Simulation summary

[r2SCAN] CsBaBr3 (space group Pnma): computed smallest valence-to-conduction band separation at the same k-point = 5.02 eV